Computed values

Hf₃Zr₃AlBi₂ (space group P6̄2m) by r2SCAN (remark: metallic, and in good metals electrons carry most of the heat) -> Pugh's ductility index (B/G) 1.84, longitudinal sound velocity vL 4.27 km s⁻¹, transverse sound velocity 2.40 km s⁻¹, average sound velocity 2.67 km s⁻¹, ΘD 281 K, κ_min 0.63 W/(m K)
Pmn21 Cu2MgSiSe4(010) on P-3m1 CaZn2As2(10-11) by r²SCAN+rVV10 -> separation work 0.42 J/m^2, smallest cross-interface atomic separation 2.31 Å, dipole-induced potential shift at the interface 0.34 eV
NaAsS₂ (space group P2₁/c) by r²SCAN + SOC -> intrinsic carrier density at 900 K 1.6e+16 cm^-3
Ca₂ZrN₂ (space group P3̄m1) by r2SCAN -> mass per unit volume 3.82 g/cc, energy above the convex hull of competing phases 57 meV/atom, crystal binding energy relative to isolated atoms 5.24 eV per atom, DOS at the Fermi level 0.34 per eV per atom
ZnSb2Te (space group R3m) by r²SCAN+D3(BJ) -> volume 31 A^3/atom
GeH₂F₂ (space group C2/m) by LDA (remark: doubtful: it relaxed to a cell whose proportions differ from the given one's by over 8%) -> volume 12 A^3/atom
Rb₃Ru₂Cl₉ (space group P6₃/mmc) by r²SCAN+rVV10 shifted to the HSE06 gap -> calculated absorption onset relative to the band gap 0.14 eV, optical absorption edge at 10 μm⁻¹ (direct transitions only) 1.99 eV, α at 589 nm (direct transitions only) 2.7 per μm, ideal solar conversion efficiency of a 0.5 micron thick PV cell without phonon-assisted absorption 13.6 %
(101) Rb₂C₆O₄Br₂·2H₂O surface (space group P2₁/c), outermost layer Rb (out of RbC₂O₂H), subsurface Br, half a layer of H, O, C, C₂O₂H (out of RbC₂O₂H), RbC₂O₂H, C, O, Br, 2 H, Br, O, C, RbC₂O₂H and RbC₂O₂H by r²SCAN+rVV10 -> surface energy σ 0.2 J/m^2
CuGa2AsSe2 (space group I-4m2), Cu vacancy by HSE06 -> trap level Et − Ev (0/−) 0.05 eV, trap depth Ec − Et (0/−) 0.83 eV
Li₃Mg₂Sn₃ (space group Immm) by r²SCAN+rVV10 -> magnetic moment per atom 0.0 Bohr magnetons per atom
LaRh₂Bi₃ (space group Pmc2₁) by r2SCAN -> absorption cross section per particle volume (C_abs/V) for a small sphere immersed in water, 400 to 700 nm 14 μm²/μm³, absorption cross section per particle volume (C_abs/V) for a small sphere immersed in water, 700 to 1350 nm 5.1 μm²/μm³
KAg₂AmTe₄ (space group I4mm) by r²SCAN+rVV10 -> dNN(Ag–Te) 2.82 Å, shortest Te–Te distance 3.15 Å, dNN(Am–Te) 3.30 Å, dNN(K–Te) 3.47 Å